DFT results

formula & space group & system & functional & remark & result \\
\hline
SrBe2N2 & I4/mcm & N(i) & r²SCAN with HSE06 band edges & - & transition level above valence band (+1/0) 0.84 eV; transition level below conduction band (+1/0) 2.23 eV; transition level above valence band (0/-1) 1.53 eV; transition level below conduction band (0/-1) 1.53 eV \\
rhombohedral lanthanum aluminate & R-3c & V(O) & r²SCAN with HSE06 band edges & further charges may be stable & transition level above valence band (+2/+1) 3.50 eV; transition level below conduction band (+2/+1) 1.81 eV; transition level above valence band (+1/0) 3.95 eV; transition level below conduction band (+1/0) 1.37 eV \\
BaGeTeO6 & P312 & Te(i) & HSE06 & - & transition level above valence band (+1/0) 3.19 eV; transition level below conduction band (+1/0) 1.83 eV \\
ScWN3 & R3c & H(i) & DD-RSH-CAM & - & transition level above valence band (+1/0) 2.39 eV; transition level below conduction band (+1/0) 0.00 eV \\